DFT results

cubic Ge (110)/cubic ZnSe (110)
functional: r2SCAN+rVV10
valence-band offset (Ge minus ZnSe): 1.36 eV
experiment: the interface of Ge with ZnSe: valence band offset 1.52 eV (Ge's edge is the higher, (110) face, crystalline Ge on ZnSe(110), photoemission)